At the DFT (r2SCAN) level, LaAuPb [P6_3mc, no. 186] shows an energy of formation of -0.84 eV per atom. At the rev-vdW-DF2 level, SbInPAs [R3m, no. 160] (remark: doubtful: the cells may differ in a second way, such as a distortion that only some of them made, so their differences needn't come from the stated change) shows an energy of formation of 0.15 eV per atom. At the DFT (r2SCAN) level, Rb2KTcO4 [I-4, no. 82] shows an energy of formation of -1.75 eV per atom. At the DFT (PBEsol) level, Cr3Cu [P6_3/mmc, no. 194] shows an energy of formation of 0.29 eV per atom. At the DFT (r2SCAN) level, CsK2ZnH5 [I4/mcm, no. 140] shows an energy of formation of -0.31 eV per atom. At the r²SCAN+rVV10 level, C17H11CoN3O4 [Pc, no. 7] shows an energy of formation of -0.21 eV per atom. At the DFT (r2SCAN) level, K3AuH4 [Pmmn, no. 59] shows an energy of formation of -0.27 eV per atom. According to r²SCAN+rVV10, Lu2Pt2BiSb [I-42d, no. 122] has an energy of formation of -1.20 eV per atom. According to DFT (r2SCAN), SrCuAuP [P4/nmm, no. 129] has an energy of formation of -0.69 eV per atom. At the DFT (r2SCAN) level, Hf5Mn4Fe [P4/mmm, no. 123] (remark: doubtful) shows an energy of formation of -0.04 eV per atom. According to DFT (r2SCAN), ScCuAl [P-62m] has an energy of formation of -0.49 eV per atom. At the DFT (r2SCAN) level, MnSc2PuO8 [Cmmm, no. 65] shows an energy of formation of -2.93 eV per atom. At the vdW-DF3-opt1 level, Sn2SiGe2 [R3m, no. 160] (remark: doubtful: it includes the strain energy of another functional's geometry) shows an energy of formation of 0.11 eV per atom. According to r²SCAN+rVV10, Ca4YSe5 [I4/mmm, no. 139] has an energy of formation of -2.27 eV per atom. At the PET-OMat-S (machine-learned potential) level, ZrNbBi [I4/mmm, no. 139] shows an energy of formation of -0.17 eV per atom. According to SOGGA11, CoCu4Ag4 [I4/mmm] (remark: not the ground state; doubtful: it includes the strain energy of another functional's geometry) has an energy of formation of 0.21 eV per atom. At the DFT (r2SCAN) level, Nd2Tl [P6_3/mmc, no. 194] shows an energy of formation of -0.40 eV per atom. According to DFT (r2SCAN), Au6Sn12Ge [R-3, no. 148] has an energy of formation of -0.02 eV per atom. At the r²SCAN+rVV10 level, Zr5Ge2Sb2 [Cmce, no. 64] shows an energy of formation of -0.92 eV per atom. According to SevenNet-0 (machine-learned potential), Mg2CdZnO4 [Cmmm, no. 65] has an energy of formation of -1.90 eV per atom. According to DFT (r2SCAN), BaSrAg4 [Immm] has an energy of formation of -0.28 eV per atom. According to DFT (r2SCAN), CaAu2P [Cm] has an energy of formation of -0.68 eV per atom. At the BEEF-vdW level, TiCoGe [P63/mmc] shows an energy of formation of -0.51 eV per atom. At the DFT (r2SCAN) level, BeGeAs2 [I-42d, no. 122] shows an energy of formation of -0.24 eV per atom.